Computed values

When tetragonal Ba2Ag3AuSb4 (space group P-4m2) is calculated with r2SCAN+rVV10, the colour CIELAB (L*) is 72, the colour CIELAB (a*) is -3, the colour CIELAB (b*) is -8 and the colour CIELAB (C*) is 8.